formula	space group	theory	remark	result
ZrSi(111) on a HfS₂(0001) substrate	-	r2SCAN+rVV10	this method failed a lab check: work of separation	work of separation 0.75 J/m²
KLiHfF6	P-31c	r2SCAN	-	hole mass (in the ab plane) 32 m_e